Calculations on BaNb2O3(PO4)2 (R-3m) with r2SCAN meta-GGA yield a bulk elastic modulus of 86 GPa.
Calculations on stillwellite-type NdSiBO5 (P31) with HSE06 hybrid DFT (remark: 4f levels left out) yield a theoretical band gap E_g of 7.21 eV.
With r2SCAN meta-GGA, we obtain for CoNi2Cu (P4/mmm) a density of states at the Fermi level of 0.74 per eV per atom.
Calculations on MoAs2S (C2/m) with r2SCAN meta-GGA yield a plasma frequency of 3.21 eV, a √⟨v_F²⟩ of 6.56 ×10⁵ m/s, a λ × ρ_0 of 33.9 ×10⁻¹⁶ Ω m², an ω_p,min of 0.79 eV, a largest intraband plasma frequency of 5.25 eV and a resistivity–mean free path product along the best axis of 13.3 ×10⁻¹⁶ Ω m².
Calculations on Ca2Pt6AsP (Pmmn) with r2SCAN meta-GGA yield a real part ε_1 of the complex permittivity for 633 nm light of -2.2 and an imaginary dielectric function ε_2(633 nm) of 15.
With r2SCAN meta-GGA, we obtain for AgGeSbO5 (C2/c) a C11 of 139 GPa, a C12 of 87.9 GPa, a C13 of 75.7 GPa, a C22 of 248 GPa, a C23 of 94.3 GPa and a C33 of 218 GPa.
Calculations on Sc2Ni2Al (Immm) with r2SCAN meta-GGA yield a bulk elastic modulus of 117 GPa.
Calculations on LaY2Cu2Ga2 (R-3m) with r2SCAN meta-GGA yield a V_zz(Cu) of 7.02 ×10²¹ V/m², an asymmetry parameter η of the Cu EFG tensor of 0.00, an unsigned quadrupole coupling constant (QCC) of Cu of 37.3 MHz, a highest zero-field quadrupole resonance frequency of the Cu nuclei of 18.7 MHz, a V_zz(Ga) of 4.81 ×10²¹ V/m² and an asymmetry parameter η of the Ga EFG tensor of 0.00.
With r2SCAN meta-GGA, we obtain for Ba4AgSb3O12 (Im-3m) an E(VB) − E(VB−1) of 0.00 eV.
With r2SCAN+rVV10 with HSE06 band edges, we obtain for Se on Cd's site in zinc-blende CdSe (F-43m) a (-1/-2) level relative to the valence band maximum of 1.51 eV and a (-1/-2) level's depth below the conduction band minimum of 0.02 eV.
Calculations on a CoSi contact on Ga2AsP (001) with r2SCAN with HSE06 band edges (remark: this method failed a lab check: a barrier's change between two contacts on one III–V crystal; this method failed a lab check: a barrier's change between two nitrides or other such compounds on Si or Ge) yield an electron Schottky barrier of 1.08 eV and a hole Schottky barrier of 0.724 eV.
Calculations on CeCuOTe (P21/m) with r2SCAN meta-GGA yield a b-axis hole effective mass of 8.3 mₑ, a m_h* (19° from a*) of 11 mₑ and an effective hole mass along a direction tilted 19° from the c axis of 20 mₑ.
Calculations on Cs2CrP3O10 (P21/c) with r2SCAN+U yield a volume per atom of 16.8 Å³ per atom.
Calculations on Wadsley–Roth Nb9O21(PO4) (I-4) with r2SCAN meta-GGA yield an electron band mass of 1.50 mₑ.
Calculations on GaAl3P4 (P-43m) with GW (G0W0 from r2SCAN) yield a theoretical band gap E_g of 2.60 eV.
Calculations on MgHgSnS4 (Imma) with r2SCAN meta-GGA yield an average Bader volume of Mg of 5.6 Å^3, an average Bader volume of Hg of 25.0 Å^3, an average Bader volume of Sn of 15.0 Å^3 and an average Bader volume of S of 27.8 Å^3.
Calculations on LaCoNiAs2 (I-4m2) with r2SCAN + SOC yield a m_orb(Co) for M ∥ c of 0.064 Bohr magnetons, a m_orb(Ni) for M ∥ c of 0.027 Bohr magnetons, a μ_orb of Co (spins ∥ a) of 0.065 Bohr magnetons and a μ_orb of Ni (spins ∥ a) of 0.015 Bohr magnetons.
Calculations on orthorhombic RuAs2 (010) with a cubic ZrO2 (111) overlayer with r2SCAN+rVV10 with HSE06 band edges yield a VBM of ZrO2 relative to RuAs2 of -2.10 eV and a CBM of ZrO2 relative to RuAs2 of 1.90 eV.
With HSE06 hybrid DFT, we obtain for La3Sb5O12 (I-43m) a theoretical band gap E_g of 4.31 eV.
With r2SCAN+rVV10, we obtain for KNa2NpCl6 (R3) a theoretical band gap E_g of 1.94 eV.
Calculations on a substitutional Al impurity at the Mg site (Al_Mg) in normal spinel MgIn2S4 (in the growth limit that most favours this defect) with r2SCAN with HSE06 band edges yield an energy of formation for net charge +1 with the electron chemical potential at the VBM of -1.83 eV, an energy of formation for net charge 0 with the electron chemical potential at the VBM of 0.87 eV and an energy of formation for net charge -1 with the electron chemical potential at the VBM of 4.24 eV.
With HSE06 + SOC, we obtain for holes in C2H6Ag2N12 (C2/c) a 300 K Seebeck coefficient when doped to 1e+18 carriers per cubic centimeter of 557 uV/K, a 300 K Seebeck coefficient when doped to 1e+19 carriers per cubic centimeter of 360 uV/K and a 300 K Seebeck coefficient when doped to 1e+20 carriers per cubic centimeter of 170 uV/K.
Calculations on Ti2Co2Pt (P4/mbm) with r2SCAN meta-GGA yield a logarithmic derivative of the magnetic moment with respect to volume of 2.17 and a bulk modulus (K) of 188 GPa.
With r2SCAN+rVV10, we obtain for Tl3Se2F (C2/c) a distance between the nearest thallium and fluorine atoms of 2.45 Å and a distance between the nearest thallium and selenium atoms of 2.71 Å.
Calculations on Rb2KZn2F7 (I4/mmm) with r2SCAN shifted to the HSE06 gap yield an E_onset (direct absorption, α = 1/μm) of 8.14 eV, a theoretical excess of the optical onset over the energy gap of 1.54 eV, an E_onset (direct absorption, α = 10/μm) of 8.47 eV, an α_direct at λ = 589 nm of 0.00 per μm and a maximum theoretical PV efficiency for a 0.5-micrometer-thick absorber (direct absorption only) of 0.0 %.
With PET-MAD-S 1.6 (machine-learned potential), we obtain for RbK3Tl2I6 (C2) an enthalpy of formation of -1.52 eV atom⁻¹.
Calculations on CsRb3Gd4Te8 (R-3m) with HSE12 yield a theoretical band gap E_g of 2.00 eV.
Calculations on perovskite HoScO3 (T = 300 K) with r2SCAN meta-GGA yield an a-axis lattice thermal conductivity of a single 100 nm grain of 2.0 W/m·K, a lattice thermal conductivity along the b axis within a single 100 nm grain of 2.2 W/m·K and a single-grain lattice thermal conductivity κ_l (c axis, 100 nm grain) of 2.1 W/m·K.
Calculations on ScZr6Zn (Amm2) with r2SCAN meta-GGA yield a real part ε_1 of the complex permittivity for 633 nm light of -2.9 and an imaginary dielectric function ε_2(633 nm) of 25.
Calculations on BeIn2Cl4 (I-42m) with r2SCAN+rVV10 yield a m* of holes parallel to the (001) plane of 2.8 mₑ and a hole effective mass along [001] of 0.029 mₑ.
Calculations on VRh3 (Pm-3m) (+0.8% equibiaxial strain in (111)) with TM yield a theoretical band gap E_g of 0.00 eV.
With r2SCAN+D3(BJ), we obtain for POF (Pna21) a lowest q = 0 optical phonon frequency ν_opt (minus sign if imaginary) of 24.53 cm-1.